Computed values

Crystal & Space group & System & Theory & Remark & Energy measured from that of the R3m ordering with an unlike-pair fraction of 14% [meV/atom] \\
\hline
InGaAl3Sb5 & R3m & R3m order with 21% unlike pairs & sX-LDA & doubtful: it includes the strain energy of another functional's geometry & 0.241 \\